r2SCAN meta-GGA run on A-lanthanum oxide, N_{O}-Y_{La} associate (remark: the host may rearrange around N_O–Y_La(+2); the host may rearrange around N_O(+2)) finished: pairing energy (> 0 is attractive) for N_{O}•• + Y_{La}× ⇌ (N_{O}–Y_{La})•• = 0.34 eV
r2SCAN meta-GGA run on AgGaTe₂ (silver gallium telluride) [I4̄2d], (101) surface finished: surface energy per unit area = 0.31 J/m^2
r2SCAN+rVV10 run on CeCu₂Se₃ [P2₁/m] finished: average atomic basin volume of cerium from Bader analysis = 19.1 Å3, average atomic basin volume of copper from Bader analysis = 14.5 Å3, average atomic basin volume of selenium from Bader analysis = 28.6 Å3
rVV10 run on Pd₅SnSe₂ [I4/mmm] finished: minimum optical phonon frequency ω_min at the Γ point (imaginary modes negative) = 60.06 cm-1
r2SCAN+rVV10 with HSE06 band edges run on RbLaS₂(101̄4) (R3̄m) contacted by TiSb₂(101) (I4/mcm) (remark: this method failed a lab check: a barrier's change between two metals on one substrate) finished: n-type Schottky barrier = 0.779 eV, p-type Schottky barrier = 2.65 eV
r2SCAN meta-GGA run on Y₂MoRu₃ [R3̄m] finished: net magnetization = 0.13 Bohr magnetons per atom
r2SCAN meta-GGA run on LiGdNiSn [F-43m] finished: mean atomic volume = 17.7 Å³ per atom
r2SCAN+rVV10 run on Mg₃Ag₄In [R3̄m] finished: formation energy = -0.18 eV atom⁻¹